Computed values

r2SCAN+rVV10 gives Mg5MnSb4 [P3m1, trigonal] a bulk over shear modulus of 2.28, a longitudinal sound speed of 4.21 km/s, a transverse sound speed of 2.21 km/s, a mean sound speed of 2.48 km/s, a Debye temperature of 251 K and a minimum lattice thermal conductivity of 0.56 W/(m K).
r2SCAN gives AgTeF6 [Fm-3m] (remark: without LO-TO splitting) a top optical phonon of 461 cm-1.
r2SCAN gives NaAlO2 [P41212] (remark: signs depend on the cell's orientation) a Pockels coefficient (r41) of -0.14 pm/V.
r2SCAN gives the (010) surface of Tb2CuGe4O12 [P-1] (ending in O over Ge, O and O, from the bulk band edges) (remark: 4f levels left out) a surface electron affinity of 5.56 eV.
HSE06 gives the complex formed by a rhenium atom occupying a tungsten lattice site and a vacancy on the tungsten sublattice in 2H-WSe2 (remark: at or just beyond a band edge in HSE06) a transition level above valence band (+1/0) of -0.01 eV, a transition level below conduction band (+1/0) of 1.46 eV, a transition level above valence band (-2/-3) of 1.48 eV and a transition level below conduction band (-2/-3) of -0.03 eV.
rVV10 predicts that ZnN6 [P21/c] (-1.5% uniaxial strain along [010]) has a lowest optical phonon at the zone centre (negative if imaginary) of 32.64 cm⁻¹.
r2SCAN predicts that TaTiW2Si4C8 [Cm] has a density of states within about 0.4 eV of the Fermi level of 0.314 states/eV per atom.
HSE06 gives Cs5HBrF3 [Cm, monoclinic] (remark: doubtful: it includes the strain energy of another functional's geometry) an energy of formation of -2.02 eV/atom.